compound	symmetry	method	result
trigonal BiSnTe	P-3m1	r2SCAN+rVV10	unit cell volume 387.8 Å³; number of formula units Z 4
rhombohedral tricalcium tungstate (Ca3WO6)	R3	r2SCAN+U	unit cell volume (hexagonal axes, Z = 3) 399.9 Å³; volume per atom 13.33 Å³